DFT results

compound & symmetry & theory & result \\
\hline
In5BP4Sb2 & Cm & GGA-PBEsol & volume of the conventional unit cell (Z = 2) 605.7 Å³ \\
NiAs-type CoS & - & r²SCAN & volume of the conventional unit cell 52.32 Å³; number of formula units Z 2 \\
SrRh₂Zn & R3̄m & GGA-PBEsol & volume of the conventional unit cell (hexagonal axes) 260.7 Å³; number of formula units Z 3 \\
GaAl₂B₃Sb₆ & P3m1 & LDA & volume of the conventional unit cell (12 atoms) 270.4 Å³ \\
TbReCo & Cmcm & r²SCAN & volume of the conventional unit cell (24 atoms) 414.2 Å³ \\
MnCoNiSi & F4̄3m & r²SCAN & volume of the conventional unit cell 182.6 Å³; number of atoms in the cell 16 \\
Fe2Pt3 & I4/mmm & GGA-PBE & volume of the conventional unit cell (Z = 2) 143.1 Å³; volume per atom 14.31 Å³ \\
Na2AgAsO4 & I-4 & GGA-PBEsol & volume of the conventional unit cell (Z = 2) 223.6 Å³ \\
LaTiO₂Se & P4/mmm & GGA-PBE & volume of the conventional unit cell 82.94 Å³; number of formula units Z 1 \\
Sn₄Sb₃As & Pm3̄m & PET-OMAD-S (machine-learned potential) & volume of the conventional unit cell 216.1 Å³; number of atoms in the cell 8 \\
NaHg₃ & Pm3̄m & GGA-PBEsol & volume of the conventional unit cell 93.01 Å³; number of formula units Z 1 \\
SrHfF₆ & Fm3̄m & SCAN+rVV10 & volume of the conventional unit cell 675.6 Å³; number of formula units Z 4 \\
LiMgAsO4 & I-4 & GGA-PBEsol & volume of the conventional unit cell (14 atoms) 184.5 Å³ \\
Na₂BF₅ & I4₁/amd & GGA-PBEsol & volume of the conventional unit cell (32 atoms) 437.1 Å³ \\
ScVH4 & P4/mmm & r²SCAN & volume of the conventional unit cell (Z = 1) 45.72 Å³ \\
Cs₃TlO₂ & Pmmn & r2SCAN+rVV10 & volume of the conventional unit cell (Z = 2) 369.7 Å³; volume per atom 30.81 Å³ \\